Simulation summary

r2SCAN+rVV10 predicts that MoTeSe [P-6m2] has an electron density of states mass of 2.0 m_e, an effective density of conduction states at 300 K of 7e+19 per cm³, a distance to the next conduction band of 0.87 eV, a hole mass of 1.4 m_e, a hole density of states mass of 2.4 m_e and an effective density of valence states at 300 K of 9.3e+19 per cm³. r2SCAN+U predicts that monoclinic YCrW₂O₈ [P2/c] has an electron density of states mass of 1.4 m_e, an effective density of conduction states at 300 K of 4.4e+19 per cm³, a distance to the next conduction band of its spin of 0.27 eV, a distance to the conduction bottom of the other spin of 1.01 eV, a hole mass of 3.1 m_e and a hole density of states mass of 3.5 m_e.